First-principles data

formula, space group, theory, result
TlCu2MnTe4, I-42m, r2SCAN+rVV10, distance to the convex hull 62 meV atom⁻¹; E_coh 3.22 eV per atom; density of states at the Fermi energy 0.31 per eV per atom; unrenormalised electronic heat capacity coefficient 5.92 mJ/(mol K²); mass per unit volume 6.44 g/cc; formation enthalpy with spin-orbit coupling -0.204 eV per atom
Y3MgSc3S8, R-3m, DFT (r2SCAN), distance to the convex hull 17 meV atom⁻¹; E_coh 5.50 eV per atom; density of states at the Fermi energy 0.29 per eV per atom; unrenormalised electronic heat capacity coefficient 10.2 mJ/(mol K²); mass per unit volume 3.71 g/cc
LaCuSi, Immm, DFT (r2SCAN), distance to the convex hull 41 meV atom⁻¹; E_coh 4.79 eV per atom; density of states at the Fermi energy 0.32 per eV per atom; unrenormalised electronic heat capacity coefficient 2.28 mJ/(mol K²); mass per unit volume 5.95 g/cc
SrPt3In3, P63/m, DFT (r2SCAN), distance to the convex hull 88 meV atom⁻¹; E_coh 4.39 eV per atom; density of states at the Fermi energy 0.27 per eV per atom; unrenormalised electronic heat capacity coefficient 4.41 mJ/(mol K²); mass per unit volume 10.15 g/cc; formation enthalpy with spin-orbit coupling -0.637 eV per atom
Ta2P5, Pnma, DFT (r2SCAN), distance to the convex hull 45 meV atom⁻¹; E_coh 5.29 eV per atom; density of states at the Fermi energy 0.43 per eV per atom; unrenormalised electronic heat capacity coefficient 7.14 mJ/(mol K²); mass per unit volume 7.70 g/cc; formation enthalpy with spin-orbit coupling -0.597 eV per atom
TbMg2 Laves phase, -, DFT (r2SCAN), distance to the convex hull 5 meV atom⁻¹; density of states at the Fermi energy 0.97 per eV per atom; unrenormalised electronic heat capacity coefficient 6.84 mJ/(mol K²); mass per unit volume 4.42 g/cc
TlAg3F7, Cm, DFT (r2SCAN), distance to the convex hull 34 meV atom⁻¹; E_coh 3.04 eV per atom; density of states at the Fermi energy 0.22 per eV per atom; unrenormalised electronic heat capacity coefficient 5.6 mJ/(mol K²); mass per unit volume 6.70 g/cc; formation enthalpy with spin-orbit coupling -1.492 eV per atom
MnAu14Zn, Amm2, DFT (r2SCAN), distance to the convex hull 35 meV atom⁻¹; E_coh 3.35 eV per atom; density of states at the Fermi energy 0.31 per eV per atom; unrenormalised electronic heat capacity coefficient 11.5 mJ/(mol K²); mass per unit volume 17.32 g/cc; formation enthalpy with spin-orbit coupling -0.068 eV per atom
Sc2NbRu3, Cmmm, DFT (r2SCAN), distance to the convex hull 0.0 meV atom⁻¹; E_coh 6.19 eV per atom; density of states at the Fermi energy 0.29 per eV per atom; unrenormalised electronic heat capacity coefficient 4.08 mJ/(mol K²); mass per unit volume 8.35 g/cc
Ca3CuAg3, C2/m, DFT (r2SCAN), distance to the convex hull 32 meV atom⁻¹; E_coh 2.92 eV per atom; density of states at the Fermi energy 0.48 per eV per atom; unrenormalised electronic heat capacity coefficient 7.91 mJ/(mol K²); mass per unit volume 4.96 g/cc
Cu8O7, Cm, DFT (r2SCAN), distance to the convex hull 76 meV atom⁻¹; E_coh 4.05 eV per atom; density of states at the Fermi energy 0.14 per eV per atom; unrenormalised electronic heat capacity coefficient 5.0 mJ/(mol K²); mass per unit volume 6.16 g/cc
Y6GeTe3S2, C2/m, r2SCAN+rVV10, distance to the convex hull 17 meV atom⁻¹; E_coh 5.44 eV per atom; density of states at the Fermi energy 0.38 per eV per atom; unrenormalised electronic heat capacity coefficient 10.7 mJ/(mol K²); mass per unit volume 5.69 g/cc; formation enthalpy with spin-orbit coupling -1.790 eV per atom